r2SCAN+rVV10 shifted to the HSE06 gap run on Cs3Ag3Bi2 (R-3m) finished: computed onset above band gap = 0.30 eV, onset of direct absorption at 10 per μm = 2.10 eV, direct absorption at 589 nm = 10 per μm, efficiency of an ideal solar cell 0.5 μm thick by direct absorption = 20.1 %
r2SCAN shifted to the HSE06 gap run on Ca2Ru3O8 (C2/m) finished: refractive index at long wavelengths = 2.54, electronic permittivity = 6.46, refractive index at 589 nm = 4.18, birefringence at long wavelengths = 0.607, birefringence at 589 nm = 3.697, onset of direct absorption at 1 per μm = 1.86 eV
r2SCAN run on LaZn2 (P-62m) finished: unscreened plasma energy of free electrons = 2.94 eV, least unscreened plasma energy over polarisations = 2.55 eV, lowest plasmon = 12.37 eV, plasmonic quality −ε1/ε2 at 633 nm = 0.33, sunlight absorbed by an opaque piece = 34 %, daylight through a 10 nm film = 18 %
HSE12s run on rutile VO2 (P42/mnm), +2% uniaxial strain along [110] finished: largest spin moment on one atom = 0.883 μB, energy relative to the unstrained cell = 5.947 meV/atom, uniaxial stress, positive in tension = 9.684 GPa
r2SCAN with HSE06 band edges run on brookite TiO2 (Pbca), interstitial O (remark: further charges may be stable) finished: unpaired electrons (charge +4) = 0.00, unpaired electrons (charge +3) = 1, unpaired electrons (charge +2) = 0.00, unpaired electrons (charge 0) = 0.00, unpaired electrons (charge -2) = 0.00
r2SCAN run on ReTc₂N (P-6m2) finished: interband ε2 (3 eV) = 32, interband ε2 (5 eV) = 16
r2SCAN+rVV10 run on Rb3AuCl6 (P21/c) finished: formation energy = -1.60 eV/atom
r2SCAN run on La8CoGa2 (C2/m) finished: mean Bader basin volume (La) = 29.3 Å³, mean Bader basin volume (Co) = 28.2 Å³, mean Bader basin volume (Ga) = 33.0 Å³
r2SCAN+rVV10 with HSE06 band edges run on FeCo (110) contact to zinc selenide (110) (remark: this method failed a lab check: a barrier's change between two metals on one substrate) finished: electron barrier = 0.356 eV, hole barrier = 1.99 eV
r2SCAN run on BaNi₄Si₁₂ (Im-3) finished: density = 4.36 g/cm³
r2SCAN run on Fe2ZnGa (P4/mmm) finished: permittivity at 633 nm (ε1) = 5.3, permittivity at 633 nm (ε2) = 19
r2SCAN run on SnTaS2 (P63/mmc) finished: shear modulus = 33.5 GPa, Young's modulus = 88.2 GPa, Poisson ratio = 0.31, density = 7.18 g/cm³, hydrostatic bulk modulus = 79.4 GPa, universal anisotropy index = 5.1; vs measured: density 7.31 g/cm³ (density from cell, neutron powder diffraction)
HSE06 + SOC run on tetragonal yttrium pyrogermanate, valence-band holes (remark: The holes are so heavy that they may hop rather than move in bands, which the calculation assumes) finished: Seebeck coefficient at 600 K (doping 1e+18 per cm³) = 842 μV/K, Seebeck coefficient at 600 K (doping 1e+19 per cm³) = 644 μV/K, Seebeck coefficient at 600 K (doping 1e+20 per cm³) = 446 μV/K, Seebeck coefficient at 600 K (doping 1e+21 per cm³) = 250 μV/K
rev-vdW-DF2 run on ThSi2-type YSi2 (I41/amd), +1.5% biaxial strain in the (001) plane finished: density of states within about 0.2 eV of the Fermi level = 0.433 states/eV per atom, energy relative to the unstrained cell = 1.814 meV/atom, mean in-plane stress, positive in tension = 1.050 GPa
r2SCAN+rVV10 run on amorphous La64Hf30Zr6 oxide (remark: a learned potential made the glass) finished: harmonic heat capacity (100 K) = 0.153 J/(g K), harmonic heat capacity (150 K) = 0.217 J/(g K), harmonic heat capacity (200 K) = 0.262 J/(g K), harmonic heat capacity (250 K) = 0.293 J/(g K), harmonic heat capacity (300 K) = 0.314 J/(g K), harmonic heat capacity (400 K) = 0.340 J/(g K)
r2SCAN+U+rVV10 run on FeRhO2(SO4) (P21/c) finished: density = 5.03 g/cm³, energy above competing phases = 76 meV/atom
r2SCAN+rVV10 run on C₂₈H₂₉ClCuN₃O₄ (P1) finished: mean electron effective mass = 6.00 m_e
r2SCAN run on TiMnRu₂(110) slab (Fm-3m) finished: work function = 4.56 eV
r2SCAN run on Er₅Au₂Sb(101) slab (I4/mcm), top layer Au, then Er finished: work function = 3.48 eV
r2SCAN shifted to the HSE06 gap run on LiAgSb2Se4 (P2/m) finished: refractive index at long wavelengths = 4.20, electronic permittivity = 17.7, refractive index at 589 nm = 5.84, birefringence at long wavelengths = 0.294, birefringence at 589 nm = 1.136, onset of direct absorption at 1 per μm = 1.13 eV
WC run on Mg₄AuAl (I422) finished: density of states within about 0.2 eV of the Fermi level = 0.384 states/eV per atom
r2SCAN run on Cs2LiPO4 (Cmc21) finished: electron Frohlich coupling = 3.44, electron polaron binding = 126 meV, electron polaron mass = 0.95 m_e, hole Frohlich coupling = 16.4, mean longitudinal polar phonon = 35 meV
phonons alone in r2SCAN, at 300 K run on NbRu6Al5 (Immm) finished: mean free path of electrons at 300 K = 7.4 nm, phonon-limited resistivity at 300 K = 19.12 μΩ cm
G0W0 with spin-orbit coupling run on Ga4SnSb2Se (I-42m) finished: computed band gap = 0.49 eV
PET-MAD-S 1.6 (machine-learned potential) run on Cd₂Zn₆S₅Te₃ (P3m1) finished: elastic constant C44 = 20.21 GPa, Poisson's ratio (Hill average) = 0.316, longitudinal speed of sound in a polycrystal = 4.232 km/s, transverse speed of sound in a polycrystal = 2.197 km/s, elastic Debye temperature = 253.0 K
HSE06 run on a-Al₂O₃, Na_Al defect, mean over sites (remark: this method missed its lab check; a learned potential made the glass; only 1 of 6 sites gave a value) finished: vertical level above valence band (charge -2 to -1) = 0.52 eV, vertical level below conduction band (charge -2 to -1) = 5.04 eV
r2SCAN+rVV10 run on C14H4S12 (P-1) finished: electron mass (at 17° from b) = 1.5 m_e, electron mass (at 28° from a) = 4.1 m_e, electron mass (at 14° from the normal to the ab plane) = 17 m_e
r2SCAN run on YMg₃Cu₂ (P6₃/mmc) finished: field gradient Vzz (Y) = -1.77 ×10²¹ V/m², field gradient's asymmetry (Y) = 0.00, field gradient Vzz (Cu) = -1.11 ×10²¹ V/m², field gradient's asymmetry (Cu) = 0.00, quadrupole coupling size (Cu) = 5.91 MHz, highest NQR line (Cu) = 2.96 MHz
r2SCAN+U and HSE06 run on inverse spinel copper ferrite (Imma) finished: electronic permittivity = 5.45, ionic permittivity = 9.15, refractive index = 2.34, birefringence = 0.155, reflectance below the gap = 0.160, electronic polarisability = 10.6 Å³ per formula unit
LDA run on Heusler Fe₂GaV, -2.25% biaxial strain in the (001) plane (remark: without LO-TO splitting) finished: highest zone-center phonon frequency = 333 cm-1
r2SCAN run on BaCuAgGe2 (I-4m2) finished: mean interband ε2 from 800 to 2500 nm = 10
r2SCAN and r2SCAN+rVV10 run on γ-SeO2 (Pmc21) (remark: signs depend on the cell's orientation) finished: electrons' part of the Pockels coefficient (r51) = 1.54 pm/V, electrons' part of the Pockels coefficient (r33) = 2.30 pm/V, electrons' part of the Pockels coefficient (r13) = 1.10 pm/V, electrons' part of the Pockels coefficient (r42) = 0.47 pm/V, electrons' part of the Pockels coefficient (r23) = 0.40 pm/V